* Co4WTa (Cmmm): r²SCAN (remark: doubtful: it relaxed to a cell whose proportions differ from the given one's by over 8%) unit cell volume (12 atoms) 155.0 Å³